Calculated properties

| Formula | Symmetry | Method | Result |
|---|---|---|---|
| rhombohedral Cd₄BeS₅ | R3m, rhombohedral | DFT-r2SCAN | crystallographic density Dx 4.420 g/cm3; mean nearest-neighbor separation 2.411 angstrom; unit cell dimension a 4.010 angstrom; c 50.08 angstrom; average nearest-neighbor distance at the 4-coordinate Cd site 2.520 angstrom |
| NiAu | R-3m | DFT-PBEsol | crystallographic density Dx 15.22 g/cm3; mean nearest-neighbor separation 2.644 angstrom; unit cell dimension a 2.763 angstrom; c 12.65 angstrom; average nearest-neighbor distance at the 12-coordinate Ni site 2.704 angstrom |